Computed values

- cubic MgRu2Si in Fm-3m: DFT (r2SCAN) shear modulus 93.7 GPa, Young's modulus 245 GPa, Poisson ratio 0.31, density 8.03 g/cm³, hydrostatic bulk modulus 212 GPa, universal anisotropy index 0.00
- ScCuAs2 in P4/nmm: DFT (r2SCAN) shear modulus 52.4 GPa, Young's modulus 134 GPa, Poisson ratio 0.28, density 6.35 g/cm³, hydrostatic bulk modulus 102 GPa, universal anisotropy index 0.13
- trigonal BiSiTe3 in P-31m: r2SCAN+rVV10 shear modulus 13 GPa, Young's modulus 32 GPa
- cubic Br3IrLa3 in I4132: r2SCAN+rVV10 shear modulus 8.1 GPa, Young's modulus 22.5 GPa, Poisson ratio 0.39, density 6.33 g/cm³, hydrostatic bulk modulus 32.6 GPa, universal anisotropy index 1.4
- triclinic Ba3O6Sb2 in P-1: DFT (r2SCAN) shear modulus 20.4 GPa, Young's modulus 53.1 GPa, Poisson ratio 0.30, density 5.57 g/cm³, hydrostatic bulk modulus 43.6 GPa, universal anisotropy index 1.1
- YHf2Pd9 in P4/mmm: DFT (r2SCAN) shear modulus 84.0 GPa, Young's modulus 217 GPa, Poisson ratio 0.29, density 12 g/cm³, hydrostatic bulk modulus 172 GPa, universal anisotropy index 0.19
- cubic Mg2Zn11 in Pm-3: DFT (r2SCAN) shear modulus 47 GPa, Young's modulus 119 GPa
- tetragonal Al5Mn2Ta in I4/mmm: DFT (r2SCAN) shear modulus 96.5 GPa, Young's modulus 224 GPa, Poisson ratio 0.16, density 6.09 g/cm³, hydrostatic bulk modulus 110 GPa, universal anisotropy index 0.30
- orthorhombic As2S3 in Pnma: r2SCAN+rVV10 shear modulus 13.3 GPa, Young's modulus 34.2 GPa, Poisson ratio 0.29, density 3.71 g/cm³, hydrostatic bulk modulus 22.4 GPa, universal anisotropy index 5.0; vs measured: As2S3 (amorphous): shear modulus = 6 GPa, Poisson's ratio = 0.305 (glass), bulk modulus = 13 GPa; As2S3 (amorphous, glass): Young's modulus = 15.8 GPa; As2S3 (phase not stated): density = 3.43 g/cm³ (printed as specific gravity)
- MgIn2F8 in C2/m: DFT (r2SCAN) shear modulus 42.8 GPa, Young's modulus 109 GPa, Poisson ratio 0.28, density 4.96 g/cm³, hydrostatic bulk modulus 69.6 GPa, universal anisotropy index 2.9
- Mg3B4O in R-3m: DFT (r2SCAN) shear modulus 123 GPa, Young's modulus 292 GPa
- trigonal BiO6RhTi in P312: DFT (r2SCAN) shear modulus 74.8 GPa, Young's modulus 183 GPa, Poisson ratio 0.22, density 7.14 g/cm³, hydrostatic bulk modulus 107 GPa, universal anisotropy index 0.38
- hexagonal Bi2MnZr6 in P-62m: DFT (r2SCAN) shear modulus 51.4 GPa, Young's modulus 132 GPa, Poisson ratio 0.28, density 8.30 g/cm³, hydrostatic bulk modulus 97.1 GPa, universal anisotropy index 0.48
- HfAl2Ge in I4/mmm: r2SCAN+rVV10 shear modulus 75 GPa, Young's modulus 187 GPa
- orthorhombic CoNi2Sc2 in Immm: DFT (r2SCAN) shear modulus 22.0 GPa, Young's modulus 62.1 GPa, Poisson ratio 0.41, density 5.80 g/cm³, hydrostatic bulk modulus 118 GPa, universal anisotropy index 18
- BaMgSnBi in I4/mmm: r2SCAN+rVV10 shear modulus 22 GPa, Young's modulus 55 GPa